With DFT (r2SCAN), we obtain for Al35 Gd1 N36 [P3m1, no. 156] (remark: the magnetic order is undecided) a magnetic moment per formula unit of 7.00 μB.
Calculations on Ag1 Al6 Cu5 P20 Se4 Si11 [P1, no. 1] with hybrid DFT (HSE06) yield a magnetic moment per formula unit of 0.00 μB.
Calculations on Ga3 Se4 [Pnnm, no. 58] with r2SCAN+rVV10 yield a magnetic moment per formula unit of 0.00 μB.
Calculations on Al1 S3 V1 [R32, no. 155] with DFT (PBE) (remark: another spin order may be lower) yield a magnetic moment per formula unit of 2.0 μB.
Calculations on In1 O5 Ru1 Sr1 [C2/c, no. 15] with r2SCAN+rVV10 yield a magnetic moment per formula unit of 0.00 μB.
With DFT (PBEsol), we obtain for B4 Cr3 [Immm, no. 71] a magnetic moment per formula unit of 0.00 μB.
With r2SCAN+rVV10, we obtain for sodium hexafluoroantimonate (NaSbF6) [R-3, no. 148] a magnetic moment per formula unit of 0.00 μB.
Calculations on TiTaNiAl5 [P4/mmm] with DFT (r2SCAN) (remark: another spin order may be lower) yield a magnetic moment per formula unit of 1.36 μB.
Calculations on Cl1 H2 Sm1 [R-3m, no. 166] with DFT (r2SCAN) (remark: 4f moments left out) yield a magnetic moment per formula unit of 0.00 μB.
With DFT (r2SCAN), we obtain for manganese(II) oxide (MnO) [Cm, no. 8] a magnetic moment per formula unit of 0.00 μB.
With DFT (r2SCAN), we obtain for B2 Fe5 Ni1 [I4/mcm, no. 140] a magnetic moment per formula unit of 13.11 μB.
With DFT (r2SCAN), we obtain for ZnAlAsS [R3m] a magnetic moment per formula unit of 0.00 μB.
Calculations on Li2Mg3Si2 [R3m] with DFT (r2SCAN) yield a magnetic moment per formula unit of 0.00 μB.
With DFT (r2SCAN), we obtain for Lu1 N1 Sc2 [P6_3/mmc, no. 194] a magnetic moment per formula unit of 0.00 μB.
With DFT (LDA), we obtain for orthorhombic dimolybdenum carbide a magnetic moment per formula unit of 0.00 μB.
Calculations on Ag1 Cd1 Cu1 Ge1 Se4 [I-4, no. 82] with DFT (r2SCAN) yield a magnetic moment per formula unit of 0.00 μB.